Calculated properties

formula  space group  functional  remark  result
Bi4Ca3Ba2  #14  r2SCAN + SOC  The undoped crystal's own electrons and holes change the coefficient by 10 μV/K or more up to 10¹⁸ per cm³ at 300 K, up to 10¹⁹ at 600 K and up to 10²⁰ at 900 K, and the second set's often at heavier doping and lower temperature too. Those values hang on the gap, and on giving electrons and holes the same relaxation time. r2SCAN usually makes a gap too narrow. HSE06 gives these bands a gap of 0.31 eV  intrinsic σ/τ along the most conductive axis at 300 K 0.031 ×10¹⁸ per Ω m s; intrinsic σ/τ along the most conductive axis at 600 K 0.99 ×10¹⁸ per Ω m s; intrinsic σ/τ along the most conductive axis at 900 K 3.3 ×10¹⁸ per Ω m s; σ/τ (no doping, second principal direction, T = 300 K) 0.030 ×10¹⁸ per Ω m s; σ/τ (no doping, second principal direction, T = 600 K) 0.84 ×10¹⁸ per Ω m s; σ/τ (no doping, second principal direction, T = 900 K) 2.8 ×10¹⁸ per Ω m s
CuBS2  #4  r2SCAN + SOC  The undoped crystal's own electrons and holes change the coefficient by 10 μV/K or more up to 10¹⁸ per cm³ at 900 K, and the second set's often at heavier doping and lower temperature too. Those values hang on the gap, and on giving electrons and holes the same relaxation time. r2SCAN usually makes a gap too narrow. HSE06 gives these bands a gap of 1.96 eV  undoped conductivity σ divided by scattering time τ at 600 K 0.00017 ×10¹⁸ per Ω m s; undoped conductivity σ divided by scattering time τ at 900 K 0.014 ×10¹⁸ per Ω m s
Ba2MgP2  Cmc21  HSE06 + SOC  -  undoped conductivity σ divided by scattering time τ at 900 K 0.00034 ×10¹⁸ per Ω m s
ZrBaN2  #129  r2SCAN + SOC  -  intrinsic σ/τ along the a axis at 900 K 0.0026 ×10¹⁸ per Ω m s; intrinsic c-axis conductivity normalised by the relaxation time τ at 900 K 6.4e-05 ×10¹⁸ per Ω m s
Ag5AsO4F2  #38  r2SCAN + SOC  The undoped crystal's own electrons and holes change the coefficient by 10 μV/K or more up to 10²⁰ per cm³ at 300 K, up to 10²⁰ at 600 K and up to 10²¹ at 900 K, and the second set's often at heavier doping and lower temperature too. Those values, of which some even have their sign reversed, hang on the gap, and on giving electrons and holes the same relaxation time. r2SCAN usually makes a gap too narrow. HSE06 gives these bands a gap of 1.15 eV  undoped conductivity σ divided by scattering time τ at 300 K 0.80 ×10¹⁸ per Ω m s; undoped conductivity σ divided by scattering time τ at 600 K 3.2 ×10¹⁸ per Ω m s; undoped conductivity σ divided by scattering time τ at 900 K 6.4 ×10¹⁸ per Ω m s
Bi2Cu2O2TeS  P4mm  r2SCAN + SOC  The undoped crystal's own electrons and holes change the coefficient by 10 μV/K or more up to 10²⁰ per cm³ at 300 K, up to 10²⁰ at 600 K and up to 10²¹ at 900 K, and the second set's often at heavier doping and lower temperature too. Those values hang on the gap, and on giving electrons and holes the same relaxation time. r2SCAN usually makes a gap too narrow. HSE06 gives these bands a gap of 0.27 eV  intrinsic σ/τ along the a axis at 300 K 2.0 ×10¹⁸ per Ω m s; intrinsic σ/τ along the a axis at 600 K 8.4 ×10¹⁸ per Ω m s; intrinsic σ/τ along the a axis at 900 K 16 ×10¹⁸ per Ω m s; intrinsic c-axis conductivity normalised by the relaxation time τ at 300 K 0.097 ×10¹⁸ per Ω m s; intrinsic c-axis conductivity normalised by the relaxation time τ at 600 K 0.39 ×10¹⁸ per Ω m s; intrinsic c-axis conductivity normalised by the relaxation time τ at 900 K 1.4 ×10¹⁸ per Ω m s
PtCaO3  #63  r2SCAN + SOC  -  undoped conductivity σ divided by scattering time τ at 900 K 0.00075 ×10¹⁸ per Ω m s
PdAg2F6  #136  r2SCAN + SOC  The undoped crystal's own electrons and holes change the coefficient by 10 μV/K or more up to 10¹⁸ per cm³ at 600 K and up to 10²⁰ at 900 K, and the second set's often at heavier doping and lower temperature too. Those values, of which some even have their sign reversed, hang on the gap, and on giving electrons and holes the same relaxation time. r2SCAN usually makes a gap too narrow; The holes are so heavy that they may hop rather than move in bands, which the calculation assumes  undoped conductivity σ divided by scattering time τ at 600 K 0.0020 ×10¹⁸ per Ω m s; undoped conductivity σ divided by scattering time τ at 900 K 0.068 ×10¹⁸ per Ω m s
IrP2  #14  HSE06 + SOC  -  intrinsic σ/τ along the most conductive axis at 600 K 8.7e-05 ×10¹⁸ per Ω m s; intrinsic σ/τ along the most conductive axis at 900 K 0.0073 ×10¹⁸ per Ω m s; σ/τ (no doping, second principal direction, T = 600 K) 7.3e-05 ×10¹⁸ per Ω m s; σ/τ (no doping, second principal direction, T = 900 K) 0.0061 ×10¹⁸ per Ω m s; σ3/τ (undoped, 600 K) 5.4e-05 ×10¹⁸ per Ω m s; σ3/τ (undoped, 900 K) 0.0051 ×10¹⁸ per Ω m s
TaCoTe2  #156  HSE06 + SOC  -  undoped conductivity σ divided by scattering time τ at 600 K 0.014 ×10¹⁸ per Ω m s; undoped conductivity σ divided by scattering time τ at 900 K 0.26 ×10¹⁸ per Ω m s
Al2GeTe4  #82  r2SCAN + SOC  The undoped crystal's own electrons and holes change the coefficient by 10 μV/K or more up to 10¹⁸ per cm³ at 600 K and up to 10¹⁹ at 900 K, and the second set's often at heavier doping and lower temperature too. Those values hang on the gap, and on giving electrons and holes the same relaxation time. r2SCAN usually makes a gap too narrow. HSE06 gives these bands a gap of 0.88 eV  intrinsic σ/τ along the a axis at 300 K 3.5e-05 ×10¹⁸ per Ω m s; intrinsic σ/τ along the a axis at 600 K 0.038 ×10¹⁸ per Ω m s; intrinsic σ/τ along the a axis at 900 K 0.48 ×10¹⁸ per Ω m s; intrinsic c-axis conductivity normalised by the relaxation time τ at 300 K 4.9e-06 ×10¹⁸ per Ω m s; intrinsic c-axis conductivity normalised by the relaxation time τ at 600 K 0.0044 ×10¹⁸ per Ω m s; intrinsic c-axis conductivity normalised by the relaxation time τ at 900 K 0.050 ×10¹⁸ per Ω m s
CaBiO3  R3  HSE06 + SOC  -  undoped conductivity σ divided by scattering time τ at 900 K 0.00067 ×10¹⁸ per Ω m s